GaB3As4 in R3m by DFT-PBE → unit cell volume (hexagonal axes, Z = 3) 386.2 Å³
KSnH in P2_1/m, #11 by DFT-PBEsol → cell volume 158.2 Å³, number of formula units Z 2
Ca2Sc2O5 in P4/mmm, #123 by DFT-PBEsol → cell volume V 119.8 Å³, number of formula units Z 1
C6H8ClNO in P21/c by r2SCAN+rVV10 → cell volume V 646.0 Å³, number of formula units Z 4
TaCoPd6 in P-6m2, #187 by DFT (r2SCAN) → unit cell volume 117.9 Å³, number of atoms in the cell 8, volume per atom 14.73 Å³
ordered In0.4Al0.6As in Imm2, #44 by r2SCANh → unit cell volume 495.4 Å³, number of atoms in the cell 20, volume per atom 24.77 Å³
Zr4Nb2Ge3C3 in C2/c, #15 by DFT (r2SCAN) → volume of the unit cell (48 atoms) 754.1 Å³
CoCu in P-6m2, #187 by DFT-PBEsol → volume of the conventional unit cell 21.94 Å³, number of atoms in the cell 2